wurtz-stannite AgCd<sub>2</sub>GaS<sub>4</sub>(010) with a hexagonal Mg(10-10) overlayer; r2SCAN+rVV10 with HSE06 band edges (remark: this method failed a lab check: a barrier's change between two metals on one substrate); E<sub>c</sub> − E<sub>F</sub> at the interface: 0.43 eV; E<sub>F</sub> − E<sub>v</sub> at the interface: 1.80 eV
cesium gallium uranium sulfide (Cs<sub>3</sub>GaU<sub>3</sub>S<sub>8</sub>) (R-3m, no. 166); r2SCAN+rVV10; energy above hull (E<sub>hull</sub>): 99 meV per atom; cohesive energy: 4.77 eV/atom; calculated density: 5.14 g/cc; spin-orbit-corrected formation energy per atom: -1.567 eV/atom
thallium chromium chloride (Tl<sub>2</sub>CrCl<sub>6</sub>) (Fm-3m, no. 225); r2SCAN+U+rVV10; bandgap calculated with spin–orbit coupling (SOC): 0.00 eV
LaPdAl4Ge2 (R-3m); r2SCAN; modulus of elasticity in shear: 50.9 GPa; Young's modulus: 128 GPa; Poisson's ratio ν: 0.26; calculated density: 5.06 g/cc; K: 88.3 GPa; universal anisotropic index: 0.37
BaLa2CuO5 (I4cm); r2SCAN+SOC; μ₀M_spin: 0.08 T [experimental value: BaLa2CuO5 (La 422-phase, tetragonal P4/mbm): saturation moment per atom = 0.95 μB (per Cu atom)]
LiLu(CO3)2 (R-3); r2SCAN; ab-plane hole mass: 1.8 m_0; c-axis hole effective mass: 14 m_0
intermetallic SrPdGa<sub>3</sub> (Cmcm, no. 63); r2SCAN; volume per atom: 20.1 Å³/atom
Ga<sub>2</sub>Al<sub>2</sub>As<sub>2</sub>O<sub>9</sub> (Pbam, no. 55), point defect V<sub>O</sub>, growth environment most conducive to this defect, lattice site 2c (0, 0.5, 0); r2SCAN with HSE06 band edges; formation energy (E<sub>F</sub> = E<sub>g</sub>/2): 1.75 eV